DFT results

DFT (r2SCAN) run on Cs3Bi2F9 (space group P321) finished: electron mass m* in the basal (ab) plane = 3.2 m_0, electron effective mass me* along the c direction = 6.6 m_0
DFT (r2SCAN) run on AgBi2AsS2 (space group I-4m2), at 1 GPa finished: density of states within about 0.2 eV of the Fermi energy = 0.240 states/eV per atom
DFT (r2SCAN) run on Ti7AgAl24 (space group P4/mmm), dilute-limit Ag incorporation finished: dopant solution energy = 0.48 eV, dopant ΔH_sol at saturation = 0.56 eV, ΔV per solute atom = 2.8 Å³
DFT (r2SCAN) run on HfIr2 (space group I41/amd) finished: real part of the dielectric constant at a wavelength of 633 nm = 13, imaginary part of the dielectric function at 633 nm = 26
vdW-DF-cx run on MnGa2O4(010) surface (space group C2/m), film 7.5 angstroms in thickness (remark: not the ground state) finished: surface ionization potential = 4.36 eV
r2SCAN + SOC run on CsAlCl4 (space group Pnma), mobile electrons finished: Seebeck coefficient at 900 K and a carrier concentration of 1e+18 cm⁻³ = -530 μV K⁻¹, Seebeck coefficient at 900 K and a carrier concentration of 1e+19 cm⁻³ = -334 μV K⁻¹, Seebeck coefficient at 900 K and a carrier concentration of 1e+20 cm⁻³ = -153 μV K⁻¹
DFT (r2SCAN) run on Sr2Ca2Zn (space group I4/mmm) finished: magnetization M = 0.00 μ_B/atom
DD-RSH-CAM run on ZnTi(BO3)2 (space group P21/c), Zn vacancy finished: (+/2+) defect level above the top of the valence band = 1.55 eV, (+/2+) defect level below the bottom of the conduction band = 4.41 eV, (2−/−) defect level above the top of the valence band = 2.02 eV, (2−/−) defect level below the bottom of the conduction band = 3.94 eV
DFT (r2SCAN) run on Pd6Ge2Sb (space group P-62m), 121Sb Mössbauer spectroscopy finished: isomer shift (IS) at the Sb site relative to InSb = 1.71 mm/s, quadrupole coupling eQV_zz at the Sb site = -5.10 mm/s, zz component of the Sb electric-field-gradient tensor in its principal axis system = 11.6 ×10²¹ V/m², EFG asymmetry parameter η at the Sb site = 0.00
DFT (r2SCAN) run on Hf3FeRh2 (space group P4/mmm) finished: minimum hafnium–iron bond distance d_min = 2.75 Å, minimum hafnium–rhodium bond distance d_min = 2.78 Å
rVV10 run on GaCl2Br (space group C2/m), at 1.5 GPa finished: lowest ω_opt(Γ) (< 0 if imaginary) = 18.21 cm-1
DFT (PBEsol) run on tolovkite (IrSbS) (space group P213) finished: lowest ω_opt(Γ) (< 0 if imaginary) = 105.6 cm-1, mean phonon thermal conductivity κph at a temperature of 300 K = 25.57 W/mK, isotropic average of the lattice thermal conductivity tensor at 300 K in the absence of isotopic disorder = 26.01 W/mK